Simulation summary

compound	space group	system	method	energy of formation [eV/atom]
Y$_5$IrRhIn$_4$	No. 55	randomly mixed alloy	DFT (r2SCAN)	-0.79
Mg2GaAlIn2O8	Cm	-	DFT (r2SCAN)	-2.44
copper hafnium sulfide (Cu$_4$HfS$_4$)	No. 121	-	DFT (r2SCAN)	-0.70
barium beryllium boride (BaBeB$_5$)	No. 99	-	DFT (r2SCAN)	-0.21
La-Ag-Al compound La$_2$AgAl$_3$	No. 194	-	DFT (r2SCAN)	-0.48
Sr4SnBi	P4/mmm	-	DFT (r2SCAN)	-0.82
NaPS2	C2/c	-	DFT-PBEsol	-0.59
Zn7Ga4Al	P-3m1	-	DFT (r2SCAN)	0.07